Formula, Symmetry, Functional, Volume per atom [Å3/atom]
trigonal MgBeZn₄Te₆, P3m1, GGA-PBEsol, 27.8
tetragonal Hf₂Fe₅SiB₂, P4/mbm, r²SCAN, 11.3
orthorhombic Lu₃Al₇, Cmmm, r²SCAN, 19.3
monoclinic Pd₈Al₂Si, C2/m, r²SCAN, 14.8